Calculated properties

1. 1L BiOI contacted by Au(111): r2SCAN+rVV10 with HSE06 band edges (remark: this method failed a lab check: a barrier's change between two contacts, against spectra) EF − Ev at the interface 2.287 eV
2. a-Sc₀.₆Hf₀.₄O₁.₇ on a GaN substrate: r2SCAN with hybrid band edges (remark: a learned potential made the glass) valence band offset (VBO, barrier for holes) 1.16 eV
3. a-Zn₀.₉Y₀.₁O₀.₆₄N₀.₂₇ on a GaN substrate: r2SCAN with hybrid band edges (remark: a learned potential made the glass) valence band offset (VBO, barrier for holes) -0.042 eV
4. P-3m1 PtSe2(0001) on Pnnm Bi2O2S(110): r2SCAN+rVV10 with HSE06 band edges (remark: this method failed a lab check: a barrier's change between two metals on one substrate) EF − Ev at the interface 0.52 eV
5. film of Mn₃Hf on a-HfO₂: r2SCAN with HSE06 band edges (remark: a learned potential made the glass; doubtful) EF − Ev at the interface 4.235 eV
6. CoHf on amorphous HfO2: r2SCAN with HSE06 band edges (remark: a learned potential made the glass; doubtful) EF − Ev at the interface 4.214 eV
7. film of Fe₃Ir on a-ZrO₂: r2SCAN with HSE06 band edges (remark: a learned potential made the glass; doubtful) EF − Ev at the interface 3.455 eV
8. a-Be₀.₉P₀.₁O₁.₁₅ on a 4H-SiC substrate: r2SCAN with hybrid band edges (remark: a learned potential made the glass) valence band offset (VBO, barrier for holes) 2.777 eV